We ran HSE06 on a vacant aluminum site (VAl) in silver copper aluminum telluride (AgCuAl₂Te₄) (I4̄, no. 82) (Wyckoff 2d, x = 0, y = 0.5, z = 0.75) and found that its (1-/2-) thermodynamic transition level above the valence band edge is 0.70 eV, its (1-/2-) thermodynamic transition level below the conduction band edge is 1.42 eV, its (2-/3-) thermodynamic transition level above the valence band edge is 1.10 eV and its (2-/3-) thermodynamic transition level below the conduction band edge is 1.02 eV.
When a niobium dopant on a lanthanum site (NbLa) in a-La₄₀O₆₀ (mean of the individual site values) is calculated with HSE06 (remark: this method failed its lab check; a learned potential made the glass), the (2+/0) thermodynamic transition level above the valence band edge is 3.83 eV, the (2+/0) thermodynamic transition level below the conduction band edge is 0.93 eV, the (1+/1-) thermodynamic transition level above the valence band edge is 4.01 eV and the (1+/1-) thermodynamic transition level below the conduction band edge is 0.75 eV.
When interstitial H in Mg2GeO4 (Imma) is calculated with DD-RSH-CAM, the (1+/1-) thermodynamic transition level above the valence band edge is 5.91 eV and the (1+/1-) thermodynamic transition level below the conduction band edge is 1.00 eV.
When a vacant beryllium site (VBe) in zinc-blende BeS (F4̄3m, no. 216) is calculated with r²SCAN with HSE06 band edges, the (1-/2-) thermodynamic transition level above the valence band edge is 2.16 eV and the (1-/2-) thermodynamic transition level below the conduction band edge is 1.93 eV.
When a selenium interstitial (Seᵢ) in zinc-blende ZnSe (F4̄3m, no. 216) is calculated with r²SCAN with HSE06 band edges, the (1+/0) thermodynamic transition level above the valence band edge is 0.48 eV and the (1+/0) thermodynamic transition level below the conduction band edge is 1.93 eV.
When a zirconium dopant on a scandium site (ZrSc) in yttrium scandium oxide (Y₃ScO₆) (Ia3̄, no. 206) is calculated with r²SCAN with HSE06 band edges (remark: further charges may be stable), the (1+/0) thermodynamic transition level above the valence band edge is 4.51 eV and the (1+/0) thermodynamic transition level below the conduction band edge is 0.86 eV.
When a vacant silicon site (VSi) in BaGa₂Si₂O₈ (C2/c, no. 15) (8f site, fractional coordinates 0.08, 0.36, 0.52) is calculated with HSE06, the (2+/1+) thermodynamic transition level above the valence band edge is 1.60 eV, the (2+/1+) thermodynamic transition level below the conduction band edge is 4.40 eV, the (1+/0) thermodynamic transition level above the valence band edge is 2.34 eV, the (1+/0) thermodynamic transition level below the conduction band edge is 3.66 eV, the (0/2-) thermodynamic transition level above the valence band edge is 3.19 eV and the (0/2-) thermodynamic transition level below the conduction band edge is 2.80 eV.
We ran HSE06 on a vacant zinc site (VZn) in copper zinc gallium sulfide (CuZn₂GaS₄) (I4̄2m, no. 121) (remark: further charges may be stable) and found that its (1-/2-) thermodynamic transition level above the valence band edge is 0.79 eV and its (1-/2-) thermodynamic transition level below the conduction band edge is 1.84 eV.
When hydrogen in an interstitial position (Hᵢ) in tin oxide (Sn₃O₄) (P2₁/c, no. 14) is calculated with r²SCAN+rVV10 with HSE06 band edges, the (1+/1-) thermodynamic transition level above the valence band edge is 2.01 eV and the (1+/1-) thermodynamic transition level below the conduction band edge is 0.47 eV.
When copper on the gallium site (CuGa) in copper gallium aluminum oxide (Cu₂GaAlO₄) (P3̄m1, no. 164) is calculated with HSE06 (remark: further charges may be stable), the (0/1-) thermodynamic transition level above the valence band edge is 0.56 eV and the (0/1-) thermodynamic transition level below the conduction band edge is 2.33 eV.
When a vacant aluminum site (VAl) in strontium aluminum oxide (SrAl₄O₇) (C2/c, no. 15) (8f site, fractional coordinates 0.12, 0.44, 0.77) is calculated with r²SCAN with HSE06 band edges, the (1-/2-) thermodynamic transition level above the valence band edge is 1.63 eV, the (1-/2-) thermodynamic transition level below the conduction band edge is 3.92 eV, the (2-/3-) thermodynamic transition level above the valence band edge is 3.31 eV and the (2-/3-) thermodynamic transition level below the conduction band edge is 2.23 eV.
We ran PBE0 on the silicon-hydrogen pair (Si_{N}–Hᵢ) in β-Si₃N₄ and found that its (2+/0) thermodynamic transition level above the valence band edge is 2.15 eV and its (0/2-) thermodynamic transition level above the valence band edge is 4.88 eV.
We ran HSE06 on a nitrogen interstitial (Nᵢ) in Al₃O₃N (R3̄m, no. 166) (remark: further charges may be stable) and found that its (0/1-) thermodynamic transition level above the valence band edge is 3.19 eV, its (0/1-) thermodynamic transition level below the conduction band edge is 2.67 eV, its (1-/3-) thermodynamic transition level above the valence band edge is 3.44 eV and its (1-/3-) thermodynamic transition level below the conduction band edge is 2.41 eV.
When lithium in an interstitial position (Liᵢ) in zirconium sulfide (ZrS₂) (P6₃mc, no. 186) is calculated with r²SCAN+rVV10 with HSE06 band edges, the (1+/0) thermodynamic transition level above the valence band edge is 1.76 eV and the (1+/0) thermodynamic transition level below the conduction band edge is 0.02 eV.
When the oxygen-yttrium pair (ON–YAl) in wurtzite AlN is calculated with HSE06, the (1+/1-) thermodynamic transition level above the valence band edge is 5.01 eV and the (1+/1-) thermodynamic transition level below the conduction band edge is 0.59 eV.
When Cu vacancy in Cu2ZnGeSe2S2 (Pmn21) is calculated with HSE06, the (0/1-) thermodynamic transition level above the valence band edge is 0.06 eV and the (0/1-) thermodynamic transition level below the conduction band edge is 1.40 eV.
We ran r²SCAN with HSE06 band edges on a vacant germanium site (VGe) in Sr₃GeO₅ (P4/ncc, no. 130) and found that its (1-/2-) thermodynamic transition level above the valence band edge is 1.92 eV, its (1-/2-) thermodynamic transition level below the conduction band edge is 2.71 eV, its (2-/3-) thermodynamic transition level above the valence band edge is 2.41 eV, its (2-/3-) thermodynamic transition level below the conduction band edge is 2.21 eV, its (3-/4-) thermodynamic transition level above the valence band edge is 2.57 eV and its (3-/4-) thermodynamic transition level below the conduction band edge is 2.05 eV.
When the fluorine-tungsten pair (FO–WHf) in hafnium zirconium oxide (HfZrO₄) (Pc, no. 7) (compositionally ordered alloy) is calculated with HSE06, the (0/1-) thermodynamic transition level above the valence band edge is 4.74 eV and the (0/1-) thermodynamic transition level below the conduction band edge is 0.84 eV.
When Cu vacancy in Cu2GaAlTe4 (I-4) (site 2c at 0 0.5 0.25) is calculated with HSE06, the (0/1-) thermodynamic transition level above the valence band edge is 0.04 eV and the (0/1-) thermodynamic transition level below the conduction band edge is 1.55 eV.
When a chlorine dopant on an oxygen site (ClO) in CdSO₄·H₂O (P2₁/c, no. 14) (atomic position 4e: 0.28, 0.1, 0.23) is calculated with r²SCAN with HSE06 band edges, the (1+/1-) thermodynamic transition level above the valence band edge is 3.77 eV and the (1+/1-) thermodynamic transition level below the conduction band edge is 1.86 eV.
We ran DD-RSH-CAM on a beryllium interstitial (Beᵢ) in magnesium beryllium telluride (MgBe₂Te₃) (Cc, no. 9) (remark: further charges may be stable) and found that its (2+/0) thermodynamic transition level above the valence band edge is 1.95 eV, its (2+/0) thermodynamic transition level below the conduction band edge is 1.14 eV, its (0/2-) thermodynamic transition level above the valence band edge is 2.37 eV and its (0/2-) thermodynamic transition level below the conduction band edge is 0.72 eV.
When a fluorine dopant on a tellurium site (FTe) in AgInTeS (Cc, no. 9) is calculated with HSE06, the (1+/0) thermodynamic transition level above the valence band edge is 1.14 eV and the (1+/0) thermodynamic transition level below the conduction band edge is 0.01 eV.
We ran r²SCAN with HSE06 band edges on S vacancy in Ag2MgSnS4 (P-42m) and found that its (2+/0) thermodynamic transition level above the valence band edge is 0.44 eV and its (2+/0) thermodynamic transition level below the conduction band edge is 1.15 eV.
We ran DD-RSH-CAM on a vacant oxygen site (VO) in magnesium chromium oxide (MgCrO₄) (Cmcm, no. 63) (8f site, fractional coordinates 0, 0.25, 0.04) (remark: further charges may be stable) and found that its (2+/1+) thermodynamic transition level above the valence band edge is 1.42 eV, its (2+/1+) thermodynamic transition level below the conduction band edge is 4.22 eV, its (1+/0) thermodynamic transition level above the valence band edge is 3.78 eV and its (1+/0) thermodynamic transition level below the conduction band edge is 1.86 eV.
When a vacant oxygen site (VO) in strontium tantalum oxide (Sr₄Ta₂O₉) (P6₃/m, no. 176) (12i site at (0.08, 0.35, 0.6)) is calculated with r²SCAN with HSE06 band edges, the (1-/2-) thermodynamic transition level above the valence band edge is 5.63 eV and the (1-/2-) thermodynamic transition level below the conduction band edge is 0.25 eV.
We ran HSE06 on Mo on Ta's site in Ta3N5 (Cmcm) (site 8f at 0 0.13 0.56) and found that its (1+/0) thermodynamic transition level above the valence band edge is 1.69 eV, its (1+/0) thermodynamic transition level below the conduction band edge is 0.55 eV, its (0/1-) thermodynamic transition level above the valence band edge is 1.97 eV and its (0/1-) thermodynamic transition level below the conduction band edge is 0.26 eV.
We ran r²SCAN with HSE06 band edges on a chlorine dopant on an oxygen site (ClO) in indium oxide (InO) (I4/mmm, no. 139) and found that its (1+/0) thermodynamic transition level above the valence band edge is 1.61 eV and its (1+/0) thermodynamic transition level below the conduction band edge is 0.02 eV.
We ran r²SCAN with HSE06 band edges on O vacancy in CsTaB2O6 (Pmn21) (site 2a at 0 0.04 0.38) (remark: further charges may be stable) and found that its (2+/1+) thermodynamic transition level above the valence band edge is 3.93 eV and its (2+/1+) thermodynamic transition level below the conduction band edge is 1.01 eV.
When a vacant tellurium site (VTe) in magnesium cadmium telluride (Mg₃CdTe₄) (P4̄m2, no. 115) (on the 2g position, fractional coordinates 0, 0.5, 0.63) is calculated with HSE06, the (2+/0) thermodynamic transition level above the valence band edge is 1.33 eV, the (2+/0) thermodynamic transition level below the conduction band edge is 1.44 eV, the (0/1-) thermodynamic transition level above the valence band edge is 2.61 eV, the (0/1-) thermodynamic transition level below the conduction band edge is 0.17 eV, the (1-/2-) thermodynamic transition level above the valence band edge is 2.74 eV and the (1-/2-) thermodynamic transition level below the conduction band edge is 0.03 eV.
We ran r²SCAN with HSE06 band edges on a vacant tungsten site (VW) in Aurivillius-phase Bi₂W₂O₉ (Pbcn, no. 60) and found that its (1-/2-) thermodynamic transition level above the valence band edge is 1.55 eV, its (1-/2-) thermodynamic transition level below the conduction band edge is 2.01 eV, its (2-/3-) thermodynamic transition level above the valence band edge is 2.10 eV and its (2-/3-) thermodynamic transition level below the conduction band edge is 1.47 eV.
We ran HSE06 on a praseodymium dopant on a potassium site (PrK) in potassium manganese chromium oxide (K₃MnCrO₈) (R3m, no. 160) (3a site at (0, 0, 0)) (remark: further charges may be stable; 4f levels left out) and found that its (2+/1+) thermodynamic transition level above the valence band edge is 0.63 eV and its (2+/1+) thermodynamic transition level below the conduction band edge is 1.42 eV.
When interstitial Se in As2SeS2 (P21/c) is calculated with HSE06 (remark: further charges may be stable), the (2+/0) thermodynamic transition level above the valence band edge is 0.21 eV and the (2+/0) thermodynamic transition level below the conduction band edge is 1.58 eV.